{"formula": "CrB-type vanadium monoboride", "xc": "r2SCAN meta-GGA", "plasma energy [eV]": 4.2, "root mean square Fermi speed [×10⁶ m/s]": 0.45, "coupling weighted logarithmic mean phonon energy [meV]": 43, "coupling weighted root mean square phonon energy [meV]": 50, "lambda times mean square phonon energy [meV²]": 500, "phonon energy below which half of lambda lies [meV]": 40}
{"formula": "tetragonal BYNO (Ba₂YNbO₆)", "sg": "I4/m, No. 87", "case": "at a temperature of 300 K", "xc": "r2SCAN meta-GGA", "cubic forces at classical thermal displacements percent of harmonic": 14, "four phonon percent of heat carrying phonons scattering": 22, "tunnelling percent of conductivity": 27}
{"formula": "monoclinic CuSrP₂O₇", "sg": "P2₁/c, No. 14", "xc": "HSE06 hybrid DFT", "electronic permittivity": 2.81, "refractive index": 1.68, "birefringence": 0.061, "reflectance below the gap": 0.064, "electronic polarisability [Å³ per formula unit]": 12.3}
{"formula": "rhombohedral Ba-Ru-Pt-Ga compound Ba₂RuPtGa₆", "sg": "R3̄m, No. 166", "xc": "r2SCAN meta-GGA", "permittivity at 633 nm (ε1)": 2.2, "permittivity at 633 nm (ε2)": 17}
{"formula": "rhombohedral ZnMgNaBO₃Br₂", "sg": "R3, No. 146", "xc": "GGA-PBEsol", "formation energy [eV/atom]": -2.0}
{"formula": "rhombohedral Ge₄P₃", "sg": "R3̄m, No. 166", "xc": "r2SCAN+rVV10", "bulk modulus [GPa]": 69}
{"formula": "monoclinic lanthanum rhodium germanide (La₄RhGe)", "sg": "P2₁/m, No. 11", "xc": "r2SCAN meta-GGA", "cohesive energy [eV/atom]": 4.80, "density [g/cm³]": 6.58}
{"formula": "monoclinic scandium cobalt silicide (Sc₂CoSi₂)", "sg": "C2/m, No. 12", "xc": "r2SCAN meta-GGA", "Curie Weiss temperature [K]": 102}
{"formula": "monoclinic calcium bismuth copper selenide (CaBiCuSe₃)", "sg": "P2₁/m, No. 11", "xc": "r2SCAN+rVV10", "bulk modulus [GPa]": 52}
{"formula": "GaAlP2", "sg": "R3m", "case": "Mg on Al's site, in the growth that favours it most", "xc": "r2SCAN with HSE06 band edges", "formation energy with Fermi level in mid gap [eV]": 0.63}
{"formula": "ZnTi₂C MAX phase", "xc": "r2SCAN meta-GGA", "mean interband ε2 from 800 to 2500 nm": 29}
{"formula": "double perovskite TaLa₂LiO₆", "case": "P = 12 GPa", "xc": "GGA-PBEsol", "volume [Å³/atom]": 12}
{"formula": "monoclinic Na₂CaP₂S₆·8H₂O", "sg": "C2/c, No. 15", "xc": "r2SCAN+rVV10 shifted to the HSE06 gap", "refractive index at long wavelengths": 1.86, "electronic permittivity": 3.46, "refractive index at 589 nm": 1.91, "birefringence at long wavelengths": 0.045, "birefringence at 589 nm": 0.048, "Abbe number": 26}
{"formula": "tetragonal magnesium calcium telluride (MgCaTe₂)", "sg": "P4/mmm, No. 123", "xc": "GGA-PBEsol", "remark": "without LO-TO splitting", "highest zone-center phonon [cm-1]": 200}
{"formula": "monoclinic gallium oxide", "case": "Ca-for-Ga substitution adjacent to a Mg-for-Ga substitution", "xc": "HSE06 hybrid DFT", "remark": "the host may rearrange around Ca_Ga–Mg_Ga(+1)", "transition level above valence band (+1/0) [eV]": 0.67, "transition level below conduction band (+1/0) [eV]": 3.52}
{"formula": "tetragonal chromium aluminum boride (Cr₈Al₃B)", "sg": "P422, No. 89", "case": "fixed W₈Al₃B cell", "xc": "GGA-PBEsol", "lowest optical phonon at the zone centre (negative if imaginary) [cm⁻¹]": 87.03}
{"formula": "monoclinic lithium chromium osmium oxide (Li₄CrOsO₆)", "sg": "C2, No. 5", "xc": "HSE06 hybrid DFT", "calculated band gap [eV]": 2.9}
{"formula": "cubic niobium rhodium germanide (NbRhGe)", "sg": "F4̄3m, No. 216", "xc": "r2SCAN meta-GGA", "electrons per atom (filled shells, Ge 4p)": 3.0, "band centre from the valence band top (filled shells, Ge 4p) [eV]": -2.68}
{"formula": "RbCO2N5", "sg": "Cc", "xc": "r2SCAN meta-GGA", "elastic constant (C46) [GPa]": 3.8}
{"formula": "cubic Rb₂PoCl₆", "sg": "Fm3̄m, No. 225", "xc": "r2SCAN+rVV10", "mean Bader charge (Rb) [e]": 0.89, "mean Bader charge (Po) [e]": 1.99, "mean Bader charge (Cl) [e]": -0.63}
{"formula": "orthorhombic Au-Cu compound AuCu₃", "sg": "Pmm2, No. 25", "xc": "SCAN+rVV10", "calculated band gap [eV]": 0.0, "expt.": "AuCu3 (Fm-3m): band gap 0 eV (a metal, no gap)"}
{"formula": "orthorhombic Ag₂Cs₂GeS₄", "sg": "Fddd, No. 70", "xc": "r2SCAN+rVV10 shifted to the HSE06 gap", "onset of direct absorption at 1 per μm [eV]": 3.58, "calculated onset above band gap [eV]": 0.50, "onset of direct absorption at 10 per μm [eV]": 3.92, "direct absorption at 589 nm [per μm]": 0.00, "efficiency of an ideal solar cell 0.5 μm thick by direct absorption [%]": 0.9}
{"formula": "Pnma YF₃(010)/F4̄3m ZnS(110) interface", "xc": "r2SCAN+rVV10", "work of separation [J/m²]": 0.255, "shortest distance across [Å]": 2.12, "interface dipole [eV]": -0.149}
{"formula": "orthorhombic La-Pd-Al compound La₃Pd₃Al", "sg": "Cmcm, No. 63", "xc": "r2SCAN meta-GGA", "nearest neighbours (Pd–Al) [Å]": 2.60, "nearest neighbours (Pd–Pd) [Å]": 2.90, "nearest neighbours (La–Pd) [Å]": 3.09}